First-principles data

formula	space group	functional	result
LaYMn2Os2P4	C222	HSE03	cell volume V 313.7 Å³; number of atoms in the cell 20
NiBi6Cl (nickel bismuth chloride)	C2/m	r2SCAN+rVV10	unit cell volume 992.3 Å³; number of formula units Z 4; volume per atom 31.01 Å³
V2Fe3Si	P63/mmc	DFT-r2SCAN	conventional cell volume (12 atoms) 143.1 Å³
MgY2Cu2 intermetallic	P4/mbm	PET-OMAD-S (machine-learned potential)	unit-cell volume (10 atoms) 208.2 Å³
ReSSe	R3m	PBE+D3(BJ)	volume of the conventional unit cell (hexagonal axes) 161.0 Å³; number of atoms in the cell 9
Cu2CdGeSe3S	Cm	DFT-HSE06	unit cell volume (Z = 2) 360.3 Å³; volume per atom 22.52 Å³
GeSi7	P-43m	GFN1-xTB (tight binding)	cell volume V 178.3 Å³; number of atoms in the cell 8
LaPdIn intermetallic	P-62m	MACE-MPA-0 (machine-learned potential)	cell volume V (9 atoms) 221.5 Å³
BaSrAgBi	F-43m	AM05	cell volume 539.2 Å³; number of atoms in the cell 16
ZrIr7 intermetallic	Fm-3m	OFR2	unit cell volume 470.3 Å³; number of atoms in the cell 32
Y2PdGe6 (yttrium palladium germanide)	C2/m	DFT-r2SCAN	cell volume (Z = 4) 714.6 Å³
Cu12AlGe3 (copper aluminum germanide)	Im-3m	DFT-PBEsol	unit cell volume 390.8 Å³; number of formula units Z 2
InGe3O6H3	R3m	DFT-PBEsol	unit cell volume (hexagonal axes, 39 atoms) 537.3 Å³
LuFBr2	Immm	r2SCAN+D3(BJ)	unit cell volume 218.3 Å³; number of formula units Z 2
Mg9Sb2Te6	P-42m	r2SCAN+rVV10	unit-cell volume (Z = 1) 543.1 Å³; volume per atom 31.95 Å³
AlVO4	Cmcm	GAM	unit-cell volume 269.3 Å³; number of atoms in the cell 24
SnGe2As3	Cm	rVV10	unit cell volume 628.1 Å³; number of atoms in the cell 24
ErMnAs3 (erbium manganese arsenide)	Pbcm	DFT-PBE	volume of the unit cell (20 atoms) 372.0 Å³
Zr3Os3SiP2	P-62m	DFT-PBEsol	conventional cell volume 137.2 Å³; number of formula units Z 1
BeZn3Se4	P-43m	PBEsol+D3	cell volume 162.9 Å³; number of formula units Z 1; volume per atom 20.36 Å³
MnGe4Se5	I4	DFT-r2SCAN	unit-cell volume 450.8 Å³; number of formula units Z 2
wolframite InTaO4	P2/c	AM05	unit cell volume 145.3 Å³; number of formula units Z 2
Ca2LuWO6 (calcium lutetium tungsten oxide)	C2/m	PET-OMAD-S (machine-learned potential)	unit-cell volume 254.9 Å³; number of formula units Z 2
W2MoO7 (tungsten molybdenum oxide)	P2_1	r2SCAN+U+rVV10	volume of the unit cell (Z = 4) 469.2 Å³; volume per atom 11.73 Å³
GeTe3	P21/m	r2SCAN+rVV10	unit cell volume 232.0 Å³; number of formula units Z 2
VFe2Al	Fm-3m	DFT (LDA)	cell volume V 174.3 Å³; number of atoms in the cell 16
Sr4TiN4 (strontium titanium nitride)	P-1	DFT-HSE06	unit-cell volume 328.7 Å³; number of atoms in the cell 18
ordered Hf0.25Zr0.5Ti0.25Se2	P-42m	DFT-PBE	conventional cell volume 283.3 Å³; number of atoms in the cell 12
BeMgZn2Te4	P-42m	DFT-HSE06	unit cell volume (Z = 1) 226.5 Å³
SrAg2 intermetallic	Imma	DFT-r2SCAN	cell volume V (12 atoms) 306.4 Å³
SrHI3O9	P2_1/c	revPBE+D3	volume of the unit cell (Z = 4) 844.5 Å³
Ca2HfSe4 (calcium hafnium selenide)	I4/mmm	r2SCAN+SOC	cell volume 391.1 Å³; number of atoms in the cell 14